DFT results

| Compound | Symmetry | System | Method | Result |
|---|---|---|---|---|
| CsCoMn$_2$O$_6$ | P$\bar{3}$1m | temperature: 300 | r2SCAN+U | Γ$_{4ph}$/Γ$_{total}$ of heat-carrying phonons at 300 K (r2SCAN+U, BTE) 5.7 %; thermal-conductivity-weighted median phonon mean free path Λ$_{50}$ at 300 K (Boltzmann transport, r2SCAN with Hubbard U) 45.0 nm |
| ZnAl$_2$GeN$_4$ | Pm | - | LDA | cell volume per atom 10.6 Å^3/atom |
| V$_6$CrSi | Amm2 | - | r²SCAN | average QTAIM atomic volume of V 11.8 Å³; average QTAIM atomic volume of Cr 13.8 Å³; average QTAIM atomic volume of Si 17.4 Å³ |
| Cu(001) on a Mo$_2$B(101) substrate | - | - | r2SCAN+rVV10 | interfacial work of separation 3.76 J/m^2; work of adhesion (capped at twice the metal surface energy) 3.76 J/m^2; wetting angle 30 deg; interface distance d$_{int}$ 1.51 angstrom |